DFT results

Q: What does HSE06 give for a Sc-on-Si substitution adjacent to H at an interstitial site (Sc$_{\mathrm{Si}}$–H$_{\mathrm{i}}$) in 4H-silicon carbide (space group #186)?
A: The M$_{tot}$ (q = 0) is 0 Bohr magnetons and the M$_{tot}$ (q = -2) is 0 Bohr magnetons.

Task: estimate the BLYP result for orthorhombic Cs$_{2}$CdGe$_{3}$Se$_{8}$ (space group #19) (remark: it relaxed far from the starting structure).
Answer: enthalpy of formation -0.7 eV/atom

Task: estimate the r2SCAN+rVV10 result for triclinic BiHgCl$_{3}$ (space group #2).
Answer: n(Bi 6s) per atom summed over filled states 2.0, occupied Bi 6s band center relative to the valence band maximum -10.24 eV, n(Bi 6p) per atom summed over filled states 2.1, n(Hg 5d) per atom summed over filled states 9.9, occupied Hg 5d band center relative to the valence band maximum -6.06 eV and n(Cl 3p) per atom summed over filled states 5.5

Q: What does r2SCAN give for hexagonal IrZn$_{2}$Ga (space group #194)?
A: The enthalpy of formation is -0.3 eV/atom.

Q: What does HSE06 with spin–orbit coupling give for n-type carriers in monoclinic BaPt$_{2}$P$_{3}$ (space group #14)?
A: The Seebeck coefficient S at T = 300 K and doping concentration 1e+18 cm⁻³ is -544 uV/K, the Seebeck coefficient S at T = 300 K and doping concentration 1e+19 cm⁻³ is -348 uV/K, the Seebeck coefficient S at T = 300 K and doping concentration 1e+20 cm⁻³ is -170 uV/K and the Seebeck coefficient S at T = 300 K and doping concentration 1e+21 cm⁻³ is -53 uV/K.

Q: What does r2SCAN give for a neutral arsenic-site vacancy (next to 3 Cu) in Sr2AgCuAs2 (space group P-6m2, #187) (24-atom simulation cell, with respect to the elemental phases)?
A: The defect formation energy is 4.0 eV.

Task: estimate the r2SCAN result for a monoclinic Sr$_{3}$Al$_{2}$P$_{4}$(110) slab (space group #15) (outermost layer AlP, subsurface Sr, from the bulk band edges).
Answer: surface ionization potential 3.9 eV

Q: What does r2SCAN give for Cs4HgGa2GeTe8 (space group Cc)?
A: The enthalpy of formation is -0.8 eV/atom.